{"compound": "Ni9O10", "space_group": "C2/m, no. 12", "method": "r2SCAN+U", "cell volume V (38 atoms) [Å³]": 359.5, "volume per atom [Å³]": 9.460}
{"compound": "Sr4Bi2PN", "space_group": "Amm2, no. 38", "method": "r2SCAN meta-GGA", "cell volume V (Z = 2) [Å³]": 494.9, "volume per atom [Å³]": 30.93}
{"compound": "KLiBr3", "space_group": "R-3c, no. 167", "method": "PBE+D4", "cell volume V (hexagonal axes, 30 atoms) [Å³]": 840.7, "volume per atom [Å³]": 28.02}
{"compound": "ZrSe2", "space_group": "P2_1/m, no. 11", "method": "GFN1-xTB (tight binding)", "remark": "doubtful: it relaxed to a cell whose proportions differ from the given one's by over 8%", "cell volume V [Å³]": 139.2, "number of formula units Z": 2}
{"compound": "Ag2InGaO4", "space_group": "P-3m1, no. 164", "method": "r2SCANh", "cell volume V (8 atoms) [Å³]": 105.8}
{"compound": "Ti2AgAl3", "space_group": "P63/mmc", "method": "DFT (PBEsol)", "cell volume V (12 atoms) [Å³]": 190.7}
{"compound": "EuSeO3", "space_group": "R3m, no. 160", "method": "r2SCAN meta-GGA", "cell volume V (hexagonal axes, Z = 3) [Å³]": 236.1}
{"compound": "MgCd3Te4", "space_group": "P-4m2, no. 115", "method": "DFT (PBEsol)", "cell volume V [Å³]": 271.7, "number of formula units Z": 1, "volume per atom [Å³]": 33.96}
{"compound": "Ce2Si7", "space_group": "Cmmm, no. 65", "method": "DFT (PBEsol)", "cell volume V [Å³]": 303.1, "number of atoms in the cell": 18, "volume per atom [Å³]": 16.84}
{"compound": "LiAuBr2", "space_group": "R-3m, no. 166", "method": "mBEEF", "cell volume V (hexagonal axes) [Å³]": 329.0, "number of atoms in the cell": 12}
{"compound": "α-NaVO3", "method": "DFT (PBEsol)", "cell volume V (40 atoms) [Å³]": 563.5, "volume per atom [Å³]": 14.09}
{"compound": "Mg3In", "space_group": "P6_3/mmc, no. 194", "method": "r2SCAN meta-GGA", "cell volume V [Å³]": 177.6, "number of formula units Z": 2}
{"compound": "TaW", "space_group": "P4/nmm, no. 129", "method": "PET-OMAD-S (machine-learned potential)", "cell volume V [Å³]": 66.47, "number of atoms in the cell": 4}
{"compound": "Na2MnCl4", "space_group": "Pbam, no. 55", "method": "DFT (PBE)", "cell volume V (Z = 2) [Å³]": 325.0}
{"compound": "BaRuZn2Ga", "space_group": "P4/mmm, no. 123", "method": "r2SCAN meta-GGA", "cell volume V (Z = 1) [Å³]": 114.9, "volume per atom [Å³]": 22.98}
{"compound": "LiMgTa2S4Cl", "space_group": "P-6c2, no. 188", "method": "r2SCAN meta-GGA", "cell volume V (54 atoms) [Å³]": 942.3, "volume per atom [Å³]": 17.45}
{"compound": "MgCoNi2C", "space_group": "P4/mmm", "method": "r2SCAN meta-GGA", "cell volume V [Å³]": 53.37, "number of atoms in the cell": 5}
{"compound": "WP2", "space_group": "Immm, no. 71", "method": "MS0", "cell volume V (12 atoms) [Å³]": 178.0}
{"compound": "Cd8S6TeSe", "space_group": "Pm, no. 6", "method": "SevenNet-0 (machine-learned potential)", "cell volume V [Å³]": 444.3, "number of formula units Z": 1}
{"compound": "InO(OH)", "space_group": "Pmn21", "method": "r2SCAN+rVV10", "cell volume V [Å³]": 79.36, "number of atoms in the cell": 8, "volume per atom [Å³]": 9.920}
{"compound": "La2MnNiO6", "space_group": "Fm-3m", "method": "PET-OMat-S (machine-learned potential)", "cell volume V (Z = 4) [Å³]": 470.1}
{"compound": "Ca2AuCuP2", "space_group": "P-6m2, no. 187", "method": "r2SCAN meta-GGA", "cell volume V (Z = 1) [Å³]": 118.1}
{"compound": "AlCrO3", "space_group": "P2_1/m, no. 11", "method": "r2SCAN+U+rVV10", "cell volume V [Å³]": 106.2, "number of atoms in the cell": 10}
{"compound": "CoPt8", "space_group": "I4/mmm", "method": "r2SCAN meta-GGA", "cell volume V [Å³]": 268.9, "number of formula units Z": 2}
{"compound": "Li4CaMg8", "space_group": "I4/mmm", "method": "r2SCAN+rVV10", "cell volume V (Z = 2) [Å³]": 589.9}
{"compound": "Ca2SnS3O", "space_group": "Pmc2_1, no. 26", "method": "r2SCAN meta-GGA", "cell volume V (Z = 2) [Å³]": 286.6}
{"compound": "KLiWO4", "space_group": "I-4", "method": "r2SCAN meta-GGA", "cell volume V [Å³]": 266.7, "number of atoms in the cell": 14}
{"compound": "CsScCdBr6", "space_group": "P312, no. 149", "method": "HSE06 hybrid DFT", "cell volume V [Å³]": 357.0, "number of formula units Z": 1, "volume per atom [Å³]": 39.67}
{"compound": "Na2GeTeO6", "space_group": "R3", "method": "DFT (PBE)", "cell volume V (hexagonal axes) [Å³]": 378.6, "number of formula units Z": 3}
{"compound": "Pt3Si7", "space_group": "Im-3m, no. 229", "method": "SevenNet-0 (machine-learned potential)", "cell volume V (Z = 4) [Å³]": 632.9, "volume per atom [Å³]": 15.82}
{"compound": "TaW3S4Te4", "space_group": "Pm, no. 6", "method": "rev-vdW-DF2", "cell volume V [Å³]": 266.6, "number of formula units Z": 1}
{"compound": "AuIn2", "space_group": "Fm-3m", "method": "DFT (PBEsol)", "cell volume V [Å³]": 280.3, "number of formula units Z": 4, "volume per atom [Å³]": 23.36}